Computed values

* orthorhombic V$_{4}$Rh$_{3}$Pt (space group Pmma): DFT (r2SCAN) average atomic basin volume of vanadium from Bader analysis 9.8 Å³, average atomic basin volume of rhodium from Bader analysis 17.1 Å³, average atomic basin volume of platinum from Bader analysis 19.3 Å³
* trigonal Mg$_{2}$ZnO$_{3}$ (space group P$\bar{3}$m1): DFT (r2SCAN) electron occupation of the 3d subshell per zinc atom 9.9, Zn 3d-band center vs. VBM (occupied states) -4.31 eV, electron occupation of the 2p subshell per oxygen atom 5.5, O 2p-band center vs. VBM (occupied states) -2.30 eV
* monoclinic Al$_{2}$HfTe$_{5}$ (space group C2/m): r²SCAN+rVV10 cell volume per atom 32.1 Å³ per atom
* non-crystalline Al$_{0.52}$Ti$_{0.39}$Ba$_{0.09}$O$_{x}$: r²SCAN with HSE06's shift (remark: a learned potential made the glass) calculated Tauc band gap 4.317 eV, refractive index at 633 nm 1.947
* rhombohedral Cd$_{2}$Hg$_{2}$ZnS$_{5}$ (space group R3m), biaxially strained by +1.5% in the (0001) plane: rev-vdW-DF2+U calculated minimum vertical band gap 0.151 eV
* hexagonal YCuSn (space group P6$_{3}$mc): DFT (r2SCAN) density of electronic states at ε$_{F}$ 0.12 per eV per atom
* orthorhombic W$_{3}$MoC$_{4}$ (space group Cmm2): DFT (PBEsol) lowest zone-center optical phonon frequency (negative if imaginary) 175.9 1/cm, electron-phonon coupling constant λ 0.158, electronic mean free path ℓ at 300 K 23.43 nm
* C9H20Br4ClN (space group I-4): r²SCAN+SOC VB spin splitting 9 meV, spin-splitting parameter α of the valence band 0.10 eV Å, spin splitting of the conduction band 0.00 meV
* AgGeF6 (space group C2/m): r²SCAN+rVV10 Curie-Weiss temperature θ$_{CW}$ -7.6 K
* tetragonal La$_{2}$Pt$_{4}$ZnSb$_{3}$ (space group P$\bar{4}$m2): DFT (r2SCAN) cell volume per atom 21.9 Å³ per atom
* trigonal ZrSn$_{2}$O$_{6}$ (space group P$\bar{3}$1m): DFT (r2SCAN) electron–LO-phonon coupling constant α$_{e}$ 1.50, electron polaron binding energy E$_{p}$ 118 meV, electron polaron effective mass 0.54 m0, effective longitudinal optical phonon frequency 77 meV
* film of orthorhombic Y$_{3}$Ge$_{5}$(011) on tetragonal cadmium tin phosphide (100): r²SCAN+rVV10 smallest cross-interface atomic separation 2.33 angstrom, dipole-induced potential shift at the interface -1.38 eV
* HfZrO4 (space group Pc), Ga on Hf's site next to Y on Zr's site, an ordered alloy: PBE0 (remark: the host may rearrange around Ga_Hf–Y_Zr(+2); the host may rearrange around Ga_Hf(+1); the host may rearrange around Y_Zr(+1)) binding energy E$_{b}$ (positive if bound) for (Ga$_{Hf}$-Y$_{Zr}$)$^{••}$ formed from Ga$_{Hf}^{•}$ + Y$_{Zr}^{•}$ 1.19 eV
* AgBi3Te5 (space group C2/m): r²SCAN+rVV10 E$_{hull}$ 25 meV/atom, cohesive energy of the solid 2.80 eV per atom, crystallographic density D$_{x}$ 7.67 g cm⁻³, formation energy E$_{f}$ calculated with spin–orbit coupling (SOC) -0.149 eV per atom
* La6RuIr2Pd (space group R3): DFT (r2SCAN) R(450 nm) 50 %, R(550 nm) 48 %, R(633 nm) 48 %, R(650 nm) 48 %
* tetragonal YMg$_{4}$Pd$_{2}$ (space group P4$_{2}$/mnm): DFT (r2SCAN) cell volume per atom 20.4 Å³ per atom